Formula  Symmetry  System  Functional  Remark  Result
Ni₂LaSr₃O₈  Amm2, #38  -  HSE06  -  theoretical Eg (one spin channel) 2.91 eV
delafossite CoPtO₂  -  F_O defect, 1 in 14  PBEsol  -  DOS near EF (about ±0.4 eV) 0.379 states/eV per atom
double perovskite InOsCa₂O₆  -  Ga_In defect, 1 in 4  r²SCAN  not the ground state  theoretical widest gap in the density of states around EF 0.838 eV; theoretical ε(lowest unoccupied) − ε(highest occupied) 0.838 eV
TiNb2Sn  P42/mmc  Zr substituting for Nb, 1 in 16  r²SCAN  -  DOS near EF (about ±0.4 eV) 1.172 states/eV per atom
Ir(110) (Fm-3m) grown on KAuO₂(001) (Pmmm), coincidence cell 4  -  -  r2SCAN+rVV10  this method failed a lab check: work of separation  interfacial work of separation 0.471 J m⁻²
NpY₃Tl₄Te₈  R-3m, #166  -  r2SCAN+rVV10  -  maximum sphere-projected spin moment 3.82 Bohr magnetons
PaSc₂Na₃Se₆  C2/m, #12  -  r²SCAN  -  DOS at the Fermi level (SOC included) 0.51 per eV per atom
CuNb₂Si₂  Immm, #71  -  r2SCAN+SOC  -  DOS near EF (about ±0.2 eV) 0.426 states/eV per atom
Sc4CBr4Cl  C2/m  -  r2SCAN+rVV10  -  Im ε_inter at ħω = 3 eV 2.3; Im ε_inter at ħω = 5 eV 4.0
Sr2Zr7O16  R-3  temperature: 300  r²SCAN  -  c-axis lattice thermal conductivity at 300 K from the Boltzmann transport equation with r2SCAN 6.69 W/m·K
Ge2NiF6  P-3  -  r2SCAN+rVV10  -  electron band mass 2.46 m_0
IrZnLa₂O₆  P2₁/c, #14  -  r²SCAN  -  effective density of states at the valence band edge at 300 K 2.1e+20 cm⁻³; energy offset ΔE to the next same-spin valence band 0.00 eV; energy separation between the spin-up and spin-down valence-band maxima 0.09 eV
Y₂TeO₆  P2₁2₁2₁, #19  -  r²SCAN  -  pressure coefficient of the band gap dE_g/dP 42.1 meV/GPa; theoretical band-gap deformation potential dE_g/d ln V -5.95 eV; theoretical aV (lowest direct gap) -6.06 eV; bulk modulus −V(∂P/∂V) 141 GPa
Sc16PoTe8S15  Cmm2  -  HSE06  -  net spin moment 0.00 μB/atom
Al₄Sr₃O₉  P-1, #2  at 300 K  r²SCAN  -  third- to second-order force ratio F3/F2 in percent at classical thermal displacements 15; four-phonon share of heat-carrying phonon scattering in per cent 11; percentage of lattice thermal conductivity from wave-like tunnelling 14
Nb₆LuCl₁₈  R-3, #148  -  r2SCAN+rVV10  -  second-order elastic constant C15 -3.2 GPa